LaSeS (Cm) | DFT (PBEsol) | E_f -1.77 eV per atom
tetragonal AlInP2(100) [zincblende (110)] covered by cubic PbS(100) | r2SCAN+rVV10 with HSE06 band edges | VBO (PbS relative to AlInP2) -0.0579 eV | CBO (PbS relative to AlInP2) -1.80 eV
YIn(PO4)2 (I-4m2), electrons | HSE06 with spin–orbit coupling | S (300 K, doping 1e+18 cm⁻³) -412 μV K⁻¹ | S (300 K, doping 1e+19 cm⁻³) -221 μV K⁻¹ | S (300 K, doping 1e+20 cm⁻³) -74 μV K⁻¹
orthorhombic PaNiPb2S5 (Cmc21) | DFT (r2SCAN) | electron occupation of the 5f subshell per protactinium atom 1.7 | mean energy of the filled protactinium 5f states measured from the valence band edge -2.05 eV | electron occupation of the 3p subshell per sulfur atom 4.5 | mean energy of the filled sulfur 3p states measured from the valence band edge -3.20 eV
rhombohedral SnZnSbAs (R3m), holes | r2SCAN with spin–orbit coupling (remark: The undoped crystal's own electrons and holes change the coefficient by 10 μV/K or more up to 10¹⁹ per cm³ at 300 K, up to 10²⁰ at 600 K and up to 10²⁰ at 900 K, and the second set's often at heavier doping and lower temperature too. Those values, of which some even have their sign reversed, hang on the overlap, and on giving electrons and holes the same relaxation time. r2SCAN can close a real gap. HSE06 gives these bands a gap of 0.24 eV) | S (300 K, doping 1e+18 cm⁻³) -31 μV K⁻¹ | S (300 K, doping 1e+19 cm⁻³) 73 μV K⁻¹ | S (300 K, doping 1e+20 cm⁻³) 74 μV K⁻¹
monoclinic HfTe2Se (P21/m) | BEEF-vdW | density of states N(E) averaged over approximately E_F ± 0.4 eV 0.256 states/eV per atom | mixing energy relative to HfSe3 and HfTe3 in the P21/m structure 2.300 meV/atom
BaTb2S4 (Pnma), K on Ba's site | hybrid DFT (HSE06) (remark: 4f levels left out) | (-/+) CTL above the VBM 0.31 eV | (-/+) CTL below the CBM 2.26 eV
orthorhombic InZnNS (Pmn21), temperature: 300, grain: 20 | Boltzmann equation in r2SCAN+rVV10 | average κ_L at 300 K (BTE, r2SCAN) 25.94 W/m-K | κ_lat along the lowest-conductivity axis (T = 300 K, BTE, r²SCAN) 22.00 W/m-K | highest-to-lowest directional ratio of lattice thermal conductivity κ_l at 300 K obtained by solving the BTE with r2SCAN force constants 1.42 | average relative linewidth ⟨Γ/ω⟩ at 300 K from the r2SCAN phonon Boltzmann equation 0.77 % | wave-like tunneling fraction of the lattice thermal conductivity at 300 K from the Boltzmann transport equation with r2SCAN 0.51 % | mean phonon thermal conductivity κ_ph at 300 K and 20 nm grain size calculated using r2SCAN with van der Waals corrections 4.53 W/m-K